compound; symmetry; theory; result
C18H14CuN8; P-1; r2SCAN+rVV10; volume of the unit cell (41 atoms) 434.6 Å³
MgCa4S5; #71; r2SCAN; "volume of the unit cell 440.6 Å³; number of atoms in the cell 20; volume per atom 22.03 Å³"
RaI2O6; #15; PBE; "volume of the unit cell 751.7 Å³; number of formula units Z 4; volume per atom 20.88 Å³"
SnBi4Pb6Te11Se2; #2; r2SCAN; volume of the unit cell (Z = 1) 859.7 Å³
bcc copper; -; PBE+D3; "volume of the unit cell 22.51 Å³; number of atoms in the cell 2"
MgCd3TeS2Se; Pm; MS1; "volume of the unit cell 226.0 Å³; number of atoms in the cell 8; volume per atom 28.25 Å³"
Ba2Cu2O5; Pbam; r2SCAN; "volume of the unit cell 250.4 Å³; number of formula units Z 2"
NbYS4; #15; PBEsol; "volume of the unit cell 500.2 Å³; number of atoms in the cell 24"